Calculated properties

We ran DFT-r2SCAN on NbV$_{5}$Mo$_{4}$ in No. 123 and found that its states at the Fermi level per eV per atom of its element (Nb 4d) is 0.87, its states at the Fermi level per eV per atom of its element (V 3d) is 0.91 and its states at the Fermi level per eV per atom of its element (Mo 4d) is 0.53. When Mg$_{2}$Al$_{3}$ in No. 166 is calculated with DFT-r2SCAN, the states at the Fermi level per eV per atom of its element (Al 3p) is 0.28. When Ba$_{3}$Sr in No. 187 is calculated with DFT-r2SCAN, the states at the Fermi level per eV per atom of its element (Ba 5d) is 0.43 and the states at the Fermi level per eV per atom of its element (Sr 4d) is 0.31. When Ca$_{2}$PdAs in No. 11 is calculated with DFT-r2SCAN, the states at the Fermi level per eV per atom of its element (Ca 3d) is 0.37, the states at the Fermi level per eV per atom of its element (Pd 4d) is 0.20, the states at the Fermi level per eV per atom of its element (As 4s) is 0.035 and the states at the Fermi level per eV per atom of its element (As 4p) is 0.60. We ran r2SCAN+rVV10 on La$_{6}$Bi$_{5}$Te in No. 12 and found that its states at the Fermi level per eV per atom of its element (La 5d) is 0.36, its states at the Fermi level per eV per atom of its element (La 4f) is 0.050, its states at the Fermi level per eV per atom of its element (Bi 6s) is 0.001, its states at the Fermi level per eV per atom of its element (Bi 6p) is 0.061, its states at the Fermi level per eV per atom of its element (Te 5s) is 0.001 and its states at the Fermi level per eV per atom of its element (Te 5p) is 0.034. When SrScSb in No. 129 is calculated with r2SCAN+rVV10, the states at the Fermi level per eV per atom of its element (Sr 4d) is 0.58, the states at the Fermi level per eV per atom of its element (Sc 3d) is 0.91, the states at the Fermi level per eV per atom of its element (Sb 5s) is 0.010 and the states at the Fermi level per eV per atom of its element (Sb 5p) is 0.064. When LaZn2Al5 in Immm is calculated with DFT-r2SCAN, the states at the Fermi level per eV per atom of its element (La 5d) is 0.87, the states at the Fermi level per eV per atom of its element (La 4f) is 0.21, the states at the Fermi level per eV per atom of its element (Zn 3d) is 0.023 and the states at the Fermi level per eV per atom of its element (Al 3p) is 0.25. When NbPd2Au2 in C2/m is calculated with DFT-r2SCAN, the states at the Fermi level per eV per atom of its element (Nb 4d) is 0.93, the states at the Fermi level per eV per atom of its element (Pd 4d) is 0.20 and the states at the Fermi level per eV per atom of its element (Au 5d) is 0.080. We ran DFT-r2SCAN on Sc$_{3}$CoRu$_{2}$Ga$_{3}$ in No. 189 and found that its states at the Fermi level per eV per atom of its element (Sc 3d) is 0.60, its states at the Fermi level per eV per atom of its element (Co 3d) is 0.60, its states at the Fermi level per eV per atom of its element (Ru 4d) is 0.58, its states at the Fermi level per eV per atom of its element (Ga 4s) is 0.042 and its states at the Fermi level per eV per atom of its element (Ga 4p) is 0.49. When Y2Co2B2C in C2/m is calculated with DFT-r2SCAN, the states at the Fermi level per eV per atom of its element (Y 4d) is 0.39, the states at the Fermi level per eV per atom of its element (Co 3d) is 0.62, the states at the Fermi level per eV per atom of its element (B 2p) is 0.18 and the states at the Fermi level per eV per atom of its element (C 2p) is 0.27. We ran DFT-r2SCAN on NiPd3 in Pm-3m and found that its states at the Fermi level per eV per atom of its element (Ni 3d) is 1.91 and its states at the Fermi level per eV per atom of its element (Pd 4d) is 0.96. We ran DFT-r2SCAN on CeRuSn in No. 12 and found that its states at the Fermi level per eV per atom of its element (Ce 5d) is 0.24, its states at the Fermi level per eV per atom of its element (Ce 4f) is 1.05, its states at the Fermi level per eV per atom of its element (Ru 4d) is 0.20, its states at the Fermi level per eV per atom of its element (Sn 5s) is 0.017 and its states at the Fermi level per eV per atom of its element (Sn 5p) is 0.18.